Simulation summary

formula & space group & case & functional & remark & result \\
\hline
bismuth tetratitanate & C2/m & +2% (001) biaxial strain & r2SCAN & - & lowest q = 0 optical phonon frequency ν$_{opt}$ (minus sign if imaginary) -70.57 1/cm \\
IrMg$_{4}$Rh$_{3}$ & R$\bar{3}$m & - & PBEsol & - & lowest q = 0 optical phonon frequency ν$_{opt}$ (minus sign if imaginary) 85.03 1/cm; phonon resistivity ρ$_{ph}$ perpendicular to c at T = 300 K 7.611 uOhm cm; phonon-limited resistivity along the c axis at 300 K 7.920 uOhm cm; λ$_{ep}$ 0.317; electronic mean free path ℓ at 300 K 11.37 nm \\
ordered Ga$_{0.25}$Al$_{0.75}$N & P3m1 & +1.2% uniaxial strain parallel to [0001] & PBEsol & - & lowest q = 0 optical phonon frequency ν$_{opt}$ (minus sign if imaginary) 129.1 1/cm; κ$_{l}$,avg (300 K) 141.5 W/m·K; κ$_{L}$ perpendicular to c at 300 K 173.8 W/m·K; lattice thermal conductivity in the c direction at 300 K 76.89 W/m·K; average lattice thermal conductivity of the isotopically pure crystal at 300 K 146.6 W/m·K \\
LaMg$_{2}$Zn$_{2}$ & I4/mmm & -3% (110) biaxial strain & HSE06 & - & lowest q = 0 optical phonon frequency ν$_{opt}$ (minus sign if imaginary) 93.46 1/cm \\
Ag$_{2}$In$_{2}$SbSn & P4mm & - & PBEsol & - & lowest q = 0 optical phonon frequency ν$_{opt}$ (minus sign if imaginary) 29.63 1/cm \\
Mo$_{4}$TaW$_{3}$ & Pmm2 & - & PET-OMAD-S (machine-learned potential) & - & lowest q = 0 optical phonon frequency ν$_{opt}$ (minus sign if imaginary) 101.5 1/cm \\
rock-salt ScN & Fm-3m & +3% biaxial strain in the (110) plane, other dimensions held & HSE06 & - & lowest q = 0 optical phonon frequency ν$_{opt}$ (minus sign if imaginary) 221.5 1/cm \\
D022 Pd$_{3}$V & - & - & PBEsol & - & lowest q = 0 optical phonon frequency ν$_{opt}$ (minus sign if imaginary) 151.0 1/cm \\
C$_{5}$HfSi$_{2}$Ta$_{2}$ & P3m1 & - & PBEsol & - & lowest q = 0 optical phonon frequency ν$_{opt}$ (minus sign if imaginary) 41.10 1/cm \\
Cu$_{3}$V & Pm$\bar{3}$m & - & rVV10 & - & lowest q = 0 optical phonon frequency ν$_{opt}$ (minus sign if imaginary) 156.6 1/cm \\
ordered Ga$_{0.2}$Al$_{0.8}$P$_{0.2}$Sb$_{0.8}$ & R3m & +2% (0001) biaxial strain & MACE-MPA-0 (machine-learned potential) & - & lowest q = 0 optical phonon frequency ν$_{opt}$ (minus sign if imaginary) 36.92 1/cm \\
GeF4 & I-43m & at 2 GPa & vdW-DF3-opt1 & - & lowest q = 0 optical phonon frequency ν$_{opt}$ (minus sign if imaginary) 158.5 1/cm \\
ordered Cd$_{0.8}$Hg$_{0.2}$S$_{0.8}$Te$_{0.2}$ & Imm2 & +1% (001) biaxial strain & HSE06 & - & lowest q = 0 optical phonon frequency ν$_{opt}$ (minus sign if imaginary) 30.63 1/cm \\
Ag$_{3}$AuSe$_{2}$ & R32 & +2% strain along [11$\bar{2}$0], no Poisson relaxation & r2SCAN & - & lowest q = 0 optical phonon frequency ν$_{opt}$ (minus sign if imaginary) 46.76 1/cm \\
CdCu$_{2}$S$_{4}$Ti & I$\bar{4}$2m & - & PET-MAD-S 1.6 (machine-learned potential) & - & lowest q = 0 optical phonon frequency ν$_{opt}$ (minus sign if imaginary) 58.01 1/cm \\
AuCdNi$_{2}$ & P4/mmm & - & r2SCAN & doubtful & lowest q = 0 optical phonon frequency ν$_{opt}$ (minus sign if imaginary) 83.77 1/cm \\
CdIn$_{2}$O$_{6}$Zn$_{2}$ & R3m & (11$\bar{2}$0)-plane biaxial strain: +3%, cell clamped out of plane & SevenNet-0 (machine-learned potential) & - & lowest q = 0 optical phonon frequency ν$_{opt}$ (minus sign if imaginary) 44.54 1/cm \\
TaRu2Sb & P4/mmm & - & PET-MAD-S 1.6 (machine-learned potential) & - & lowest q = 0 optical phonon frequency ν$_{opt}$ (minus sign if imaginary) -97.93 1/cm \\
Hf$_{5}$O$_{6}$Zr & P$\bar{6}$ & shear strain of +4.5% between the [1$\bar{1}$00] and [0001] directions & r2SCAN & - & lowest q = 0 optical phonon frequency ν$_{opt}$ (minus sign if imaginary) 128.5 1/cm \\
Ni3Sn & I4/mmm & -3% biaxial strain in the (110) plane & r2SCAN & - & lowest q = 0 optical phonon frequency ν$_{opt}$ (minus sign if imaginary) 167.2 1/cm \\
Na$_{2}$S$_{4}$SbSc & P2/m & lattice fixed to that of Na$_{2}$ScSbSe$_{4}$ & PBEsol & - & lowest q = 0 optical phonon frequency ν$_{opt}$ (minus sign if imaginary) 38.44 1/cm; average ε$_{∞}$ 7.744; static refractive index n(0) averaged over directions 2.783 \\
Al$_{2}$Se$_{5}$ & I4/m & +2% uniaxial strain parallel to [100] & r2SCAN & - & lowest q = 0 optical phonon frequency ν$_{opt}$ (minus sign if imaginary) 81.54 1/cm; average ε$_{∞}$ 7.969; static refractive index n(0) averaged over directions 2.823 \\
CuPtTi & P$\bar{6}$m2 & - & HSE06 & - & lowest q = 0 optical phonon frequency ν$_{opt}$ (minus sign if imaginary) -35.10 1/cm \\
CoIr$_{4}$Ni & P4/mmm & - & PBEsol & - & lowest q = 0 optical phonon frequency ν$_{opt}$ (minus sign if imaginary) 75.47 1/cm \\